| Formula | Space group | Case | Functional | Remark | Result |
|---|---|---|---|---|---|
| SrCaTi2N4 | P4mm, No. 99 | - | r²SCAN | - | elastic constant C11 187 GPa; elastic constant C12 173 GPa; elastic constant C13 79.6 GPa; elastic constant C33 210 GPa; elastic constant C44 53.2 GPa; elastic constant C66 131 GPa |
| Cs2NbSCl5 | I4mm, No. 107 | - | r2SCAN+rVV10 | - | mean atomic volume 30 Å3/atom |
| NiMn2Ti3(PO4)6 | R3, No. 146 | - | HSE06 | - | maximum magnitude of the atomic-sphere moment μ(Mn) 4.36 Bohr magnetons; maximum magnitude of the atomic-sphere moment μ(Ni) 1.75 Bohr magnetons |
| Cu2Au8Ge | Immm, No. 71 | - | r²SCAN | - | mean imaginary dielectric constant ε₂ due to interband transitions at wavelengths of 800 to 2500 nm 46 |
| MnRh4Zn2Ge | P4/mmm, No. 123 | - | r²SCAN | - | bulk modulus B0 197 GPa |
| La2Co2Ga | Immm, No. 71 | - | r²SCAN | - | average atomic basin volume of lanthanum from Bader analysis 23.1 Å^3; average atomic basin volume of cobalt from Bader analysis 19.0 Å^3; average atomic basin volume of gallium from Bader analysis 20.4 Å^3 |
| Ti3Sn | Pm-3m, No. 221 | -0.5% strain applied along the [111] axis | vdW-DF-cx | without LO-TO splitting | highest-frequency Γ mode without LO–TO splitting 248 1/cm |
| pyroxene-type iron metagermanate | - | - | r2SCAN+U | - | n(O 2p) per atom summed over filled states 5.1; occupied O 2p band center relative to the valence band maximum -4.78 eV |
| emplectite BiCuS2 | - | p-type transport | r2SCAN + spin-orbit coupling | The undoped crystal's own electrons and holes change the coefficient by 10 μV/K or more up to 10¹⁹ per cm³ at 600 K and up to 10²⁰ at 900 K, and the second set's often at heavier doping and lower temperature too. Those values, of which some even have their sign reversed, hang on the gap, and on giving electrons and holes the same relaxation time. r2SCAN usually makes a gap too narrow | absolute Seebeck coefficient S(T = 600 K) at doping level N = 1e+18 cm⁻³ -65 uV/K; absolute Seebeck coefficient S(T = 600 K) at doping level N = 1e+19 cm⁻³ 490 uV/K; absolute Seebeck coefficient S(T = 600 K) at doping level N = 1e+20 cm⁻³ 344 uV/K; absolute Seebeck coefficient S(T = 600 K) at doping level N = 1e+21 cm⁻³ 165 uV/K |
| CoRh2Ir | I4/mmm, No. 139 | - | r²SCAN | - | elastic constant C11 401 GPa; elastic constant C12 208 GPa; elastic constant C13 196 GPa; elastic constant C33 444 GPa; elastic constant C44 200 GPa; elastic constant C66 182 GPa |
| O1-nickel dioxide | - | - | r2SCAN+U and r2SCAN+U+rVV10 | - | static dielectric constant ε0 13 |
| Cs2RbNi3H9 | R-3m, No. 166 | - | PBEsol | - | second-order elastic constant C33 94.17 GPa; second-order elastic constant C44 20.57 GPa; νH 0.248; polycrystalline longitudinal elastic wave velocity vl 3.817 km s⁻¹; transverse sound velocity vt of the polycrystalline aggregate 2.211 km s⁻¹; ΘD (elastic) 314.7 K |
| NaLaTiO4 | P4/nmm, No. 129 | - | r²SCAN | - | Ti–O nearest-neighbor distance 1.74 angstrom; Na–O nearest-neighbor distance 2.28 angstrom; La–O nearest-neighbor distance 2.38 angstrom |
| beta-Ge3N4 | P63/m | - | r²SCAN | - | calculated minimum direct energy gap 2.55 eV |
| W3N | P6_322, No. 182 | - | HSE06 | - | calculated band gap Eg 0.0 eV |
| Cs2Mn3Te4 | Ibam, No. 72 | - | r2SCAN+rVV10 and HSE06 | - | high-frequency dielectric constant 5.13; lattice contribution to the static dielectric constant 2.73; index of refraction 2.27; birefringence Δn 0.131; normal-incidence reflectivity from ε∞ 0.150; electronic contribution to the polarizability 43.2 Å³ per formula unit |